At the r2SCAN level, fluorite-type strontium difluoride shows a unit-cell volume of 194.8 Å³, a number of atoms in the cell of 12 and a volume per atom of 16.23 Å³. At the EAM (force field) level, TaPt [Pm-3m] shows a unit-cell volume (Z = 1) of 35.16 Å³. At the r2SCANh level, Zn16Sn8O31Se [Cm] shows a unit-cell volume of 1318 Å³ and a number of formula units Z of 2. At the SevenNet-0 (machine-learned potential) level, half-Heusler TiNiGe [F-43m] shows a unit-cell volume of 183.3 Å³, a number of atoms in the cell of 12 and a volume per atom of 15.28 Å³. At the r2SCAN level, Ca5Mn5O13 [P4/m] (remark: not the ground state) shows a unit-cell volume (Z = 1) of 260.6 Å³. According to PBE, Ba2MnAs2 [Ibam] has a unit-cell volume (Z = 4) of 615.4 Å³. At the r2SCAN level, MgZn3Ge2O8 [R-3m] shows a unit-cell volume (hexagonal axes) of 430.4 Å³ and a number of formula units Z of 3. According to r2SCAN, Li2CaTiO4 [Pnma] has a unit-cell volume of 373.1 Å³ and a number of formula units Z of 4. At the r2SCAN+rVV10 level, LaCuSiTe4 [P4/nbm] shows a unit-cell volume (14 atoms) of 403.3 Å³. At the PBE+D3(BJ) level, tetrachlorotitanium (TiCl4) [C2/c] (remark: doubtful) shows a unit-cell volume (Z = 4) of 499.2 Å³. According to r2SCAN, Ta8W2Ru [C2/m] has a unit-cell volume (22 atoms) of 376.2 Å³. At the r2SCAN level, Ni4P3S5 [R3] shows a unit-cell volume (hexagonal axes) of 520.2 Å³ and a number of formula units Z of 3.